{"compound": "SrMnFe3O7", "space_group": "Cc", "method": "r²SCAN+U", "cell volume (48 atoms) [Å³]": 620.2, "volume per atom [Å³]": 12.92}
{"compound": "Al2CTe", "space_group": "P-4m2, no. 115", "method": "PET-OMat-S (machine-learned potential)", "conventional cell volume [Å³]": 76.40, "number of atoms in the cell": 4, "volume per atom [Å³]": 19.10}
{"compound": "Ni(IO3)2", "space_group": "P21, no. 4", "method": "r²SCAN+U", "unit cell volume (Z = 2) [Å³]": 263.0}
{"compound": "Ir6In2B3Sb", "space_group": "P-62m, no. 189", "method": "DFT (r2SCAN)", "unit cell volume (24 atoms) [Å³]": 360.2}